DFT results

1. PaSc3Ir3PtSb3Te [R3m]: r2SCAN meta-GGA (remark: with spin-orbit coupling) E_compound − E_competing phases 55 meV atom⁻¹
2. Ti2O2N [Immm]: r2SCAN meta-GGA E_compound − E_competing phases 5 meV atom⁻¹, DOS(EF) 0.28 per eV per atom
3. intermetallic Y2Pt2In [P4/mbm]: r2SCAN meta-GGA (remark: with spin-orbit coupling) E_compound − E_competing phases 37 meV atom⁻¹
4. Sn2Ge2Sb5 [P-3m1]: r²SCAN+rVV10 E_compound − E_competing phases 22 meV atom⁻¹, DOS(EF) 0.04 per eV per atom
5. ScSbO4 [Pnc2]: r²SCAN+rVV10 E_compound − E_competing phases -78 meV atom⁻¹
6. tin tantalum oxide Sn2Ta2O7 [P1]: r²SCAN+rVV10 (remark: with spin-orbit coupling) E_compound − E_competing phases 51 meV atom⁻¹
7. strontium scandium oxide Sr3Sc4O9 [R3]: r2SCAN meta-GGA E_compound − E_competing phases 27 meV atom⁻¹, crystal binding energy relative to isolated atoms 6.47 eV/atom
8. BaGa4C5 [P21/m]: r²SCAN+rVV10 E_compound − E_competing phases 56 meV atom⁻¹, crystal binding energy relative to isolated atoms 5.50 eV/atom, DOS(EF) 0.18 per eV per atom
9. Be3SiO5 [P-1]: r2SCAN meta-GGA E_compound − E_competing phases 47 meV atom⁻¹
10. ZnGaN2 [P3m1]: r2SCAN meta-GGA E_compound − E_competing phases 39 meV atom⁻¹
11. Cd14SnTe16 [P-42m]: r²SCAN+rVV10 E_compound − E_competing phases 7 meV atom⁻¹